Computed values

WO2F2 (space group Pmc21) by r²SCAN+rVV10 shifted to the HSE06 gap → direct absorption onset at α = 1 μm⁻¹ 5.16 eV, calculated onset–gap separation (E_onset − E_gap) 1.37 eV, direct absorption onset at α = 10 μm⁻¹ 5.21 eV, α_dir(589 nm) 0.00 per μm, maximum theoretical PV efficiency for a 0.5-micrometer-thick absorber (direct absorption only) 0.0 %
K2Na3H5 (space group C2/m) by r²SCAN shifted to the HSE06 gap → direct absorption onset at α = 1 μm⁻¹ 4.63 eV, calculated onset–gap separation (E_onset − E_gap) 0.36 eV, direct absorption onset at α = 10 μm⁻¹ 5.09 eV, α_dir(589 nm) 0.00 per μm, maximum theoretical PV efficiency for a 0.5-micrometer-thick absorber (direct absorption only) 0.0 %
KAs2F7 (space group #14) by r²SCAN+rVV10 shifted to the HSE06 gap → direct absorption onset at α = 1 μm⁻¹ 6.46 eV, calculated onset–gap separation (E_onset − E_gap) 0.08 eV, direct absorption onset at α = 10 μm⁻¹ 6.67 eV, α_dir(589 nm) 0.00 per μm, maximum theoretical PV efficiency for a 0.5-micrometer-thick absorber (direct absorption only) 0.0 %
C18H12N2O6 (space group P-1) by r²SCAN+rVV10 shifted to the HSE06 gap → direct absorption onset at α = 1 μm⁻¹ 3.09 eV, calculated onset–gap separation (E_onset − E_gap) 0.09 eV, direct absorption onset at α = 10 μm⁻¹ 3.09 eV, α_dir(589 nm) 0.00 per μm, maximum theoretical PV efficiency for a 0.5-micrometer-thick absorber (direct absorption only) 3.4 %
BaSiF6 (space group R-3m) by r²SCAN shifted to the HSE06 gap → direct absorption onset at α = 1 μm⁻¹ 10.38 eV, calculated onset–gap separation (E_onset − E_gap) 0.54 eV, direct absorption onset at α = 10 μm⁻¹ 10.73 eV, α_dir(589 nm) 0.00 per μm, maximum theoretical PV efficiency for a 0.5-micrometer-thick absorber (direct absorption only) 0.0 %
LuSc(BO3)2 (space group R-3) by r²SCAN shifted to the HSE06 gap → direct absorption onset at α = 1 μm⁻¹ 6.67 eV, calculated onset–gap separation (E_onset − E_gap) 0.08 eV, direct absorption onset at α = 10 μm⁻¹ 7.07 eV, α_dir(589 nm) 0.00 per μm, maximum theoretical PV efficiency for a 0.5-micrometer-thick absorber (direct absorption only) 0.0 %
C10H10F2O4S2 (space group P-1) by r²SCAN+rVV10 shifted to the HSE06 gap → direct absorption onset at α = 1 μm⁻¹ 4.98 eV, calculated onset–gap separation (E_onset − E_gap) 0.00 eV, direct absorption onset at α = 10 μm⁻¹ 5.13 eV, α_dir(589 nm) 0.00 per μm, maximum theoretical PV efficiency for a 0.5-micrometer-thick absorber (direct absorption only) 0.0 %
LiBaGdO3 (lithium barium gadolinium oxide) (space group #63) by r²SCAN shifted to the HSE06 gap → direct absorption onset at α = 1 μm⁻¹ 4.78 eV, calculated onset–gap separation (E_onset − E_gap) 0.36 eV, direct absorption onset at α = 10 μm⁻¹ 5.96 eV, α_dir(589 nm) 0.00 per μm, maximum theoretical PV efficiency for a 0.5-micrometer-thick absorber (direct absorption only) 0.0 %
LiReO2F4 (space group #113) by r²SCAN+rVV10 shifted to the HSE06 gap → direct absorption onset at α = 1 μm⁻¹ 5.01 eV, calculated onset–gap separation (E_onset − E_gap) 0.00 eV, direct absorption onset at α = 10 μm⁻¹ 5.89 eV, α_dir(589 nm) 0.00 per μm, maximum theoretical PV efficiency for a 0.5-micrometer-thick absorber (direct absorption only) 0.0 %
K2YGaBr6 (potassium yttrium gallium bromide) (space group #146) by r²SCAN+rVV10 shifted to the HSE06 gap → direct absorption onset at α = 1 μm⁻¹ 4.13 eV, calculated onset–gap separation (E_onset − E_gap) 0.07 eV, direct absorption onset at α = 10 μm⁻¹ 4.29 eV, α_dir(589 nm) 0.00 per μm, maximum theoretical PV efficiency for a 0.5-micrometer-thick absorber (direct absorption only) 0.0 %
NpSCl (space group Pmmn) by r²SCAN+rVV10 shifted to the HSE06 gap → direct absorption onset at α = 1 μm⁻¹ 3.07 eV, calculated onset–gap separation (E_onset − E_gap) 0.21 eV, direct absorption onset at α = 10 μm⁻¹ 3.53 eV, α_dir(589 nm) 0.00 per μm, maximum theoretical PV efficiency for a 0.5-micrometer-thick absorber (direct absorption only) 3.5 %
NaBaP3O6N3H3 (space group #12) by r²SCAN shifted to the HSE06 gap → direct absorption onset at α = 1 μm⁻¹ 7.69 eV, calculated onset–gap separation (E_onset − E_gap) 1.10 eV, direct absorption onset at α = 10 μm⁻¹ 8.27 eV, α_dir(589 nm) 0.00 per μm, maximum theoretical PV efficiency for a 0.5-micrometer-thick absorber (direct absorption only) 0.0 %
RbPb2P5O15 (space group Pc) by r²SCAN shifted to the HSE06 gap+SOC → direct absorption onset at α = 1 μm⁻¹ 5.46 eV, calculated onset–gap separation (E_onset − E_gap) 0.16 eV, direct absorption onset at α = 10 μm⁻¹ 5.66 eV, α_dir(589 nm) 0.00 per μm, maximum theoretical PV efficiency for a 0.5-micrometer-thick absorber (direct absorption only) 0.0 %
BiTaO4 (bismuth tantalum oxide) (space group #15) by r²SCAN shifted to the HSE06 gap+SOC → direct absorption onset at α = 1 μm⁻¹ 3.37 eV, calculated onset–gap separation (E_onset − E_gap) 0.24 eV, direct absorption onset at α = 10 μm⁻¹ 3.56 eV, α_dir(589 nm) 0.00 per μm, maximum theoretical PV efficiency for a 0.5-micrometer-thick absorber (direct absorption only) 1.7 %
lomonosovite (Na5Ti2Si2O9(PO4)) by r²SCAN shifted to the HSE06 gap → direct absorption onset at α = 1 μm⁻¹ 4.67 eV, calculated onset–gap separation (E_onset − E_gap) 0.28 eV, direct absorption onset at α = 10 μm⁻¹ 5.12 eV, α_dir(589 nm) 0.00 per μm, maximum theoretical PV efficiency for a 0.5-micrometer-thick absorber (direct absorption only) 0.0 %